{"formula": "BaRuV2O8", "sg": "P-3", "xc": "r2SCAN", "CBM effective mass [mₑ]": 6.00}
{"formula": "tetragonal Ta-Au compound TaAu2", "sg": "I4/mmm, tetragonal", "xc": "r2SCAN", "volume per atom [Å³ per atom]": 18}
{"formula": "orthorhombic barium silver aluminum sulfide BaAg2AlS4", "sg": "I222, orthorhombic", "xc": "PET-OMAD-S (machine-learned potential)", "remark": "without LO-TO splitting", "highest phonon wavenumber at q = 0 (without LO–TO splitting) [cm^-1]": 424}
{"formula": "Cu2O", "sg": "Pn-3m", "case": "neutral O vacancy, O-rich", "xc": "r2SCAN", "energy of formation [eV]": 2.4}
{"formula": "SrY2O4(100) with a Li2CeN2(10-11) overlayer, fit 2", "xc": "r2SCAN+rVV10", "work of separation [J m-2]": 0.997, "shortest interfacial contact distance [angstrom]": 1.93, "dipole-induced potential shift at the interface [eV]": 0.468}
{"formula": "orthorhombic Cu-Ag-Zn compound CuAg2Zn3", "sg": "Cmmm, orthorhombic", "xc": "r2SCAN", "lightness (L*)": 84, "redness (a*)": 15, "CIE b*": 10, "chroma in the CIE L*a*b* colour space": 18}
{"formula": "tetragonal BaHfSeS2", "sg": "P4/mmm, tetragonal", "xc": "r2SCAN+rVV10", "ratio of bulk modulus to shear modulus": 1.75, "speed of longitudinal sound waves [km/s]": 4.84, "transverse sound velocity [km/s]": 2.75, "average sound velocity [km/s]": 3.06, "T_Debye [K]": 309, "κL,min [W/m-K]": 0.66}
{"formula": "InAlS2", "sg": "C2/c", "xc": "r2SCAN with spin–orbit coupling", "remark": "The undoped crystal's own electrons and holes change the coefficient by 10 μV/K or more up to 10¹⁸ per cm³ at 600 K and up to 10¹⁹ at 900 K, and the second set's often at heavier doping and lower temperature too. Those values hang on the gap, and on giving electrons and holes the same relaxation time. r2SCAN usually makes a gap too narrow. HSE06 gives these bands a gap of 0.92 eV", "intrinsic carrier density at 600 K [cm^-3]": 6.8e+16, "intrinsic carrier density at 900 K [cm^-3]": 1.2e+18}
{"formula": "cubic U-Co-Sn compound UCo4Sn", "sg": "F-43m, cubic", "xc": "r2SCAN", "a-axis length [angstrom]": 6.888, "density [g/cc]": 12.04, "mean nearest-neighbor separation [angstrom]": 2.550, "shortest Co–neighbor distance in the first coordination shell [angstrom]": 2.397, "longest Co–X distance (X = first-shell neighbor) [angstrom]": 2.474}
{"formula": "orthorhombic lithium calcium cadmium fluoride LiCaCd2F8", "sg": "Pmmm, orthorhombic", "xc": "r2SCAN", "volume per atom [Å³ per atom]": 13}
{"formula": "monoclinic zinc beryllium telluride ZnBeTe2", "sg": "Cm, monoclinic", "xc": "HSE06", "calculated smallest direct band-gap energy Eg,dir [eV]": 2.68, "calculated SOC-corrected band gap [eV]": 2.29, "calculated smallest direct gap including spin–orbit coupling (SOC) [eV]": 2.41}
{"formula": "orthorhombic zirconium manganese germanide ZrMn6Ge6", "sg": "Immm, orthorhombic", "xc": "r2SCAN", "local magnetic moment on Zr [Bohr magnetons]": -0.20}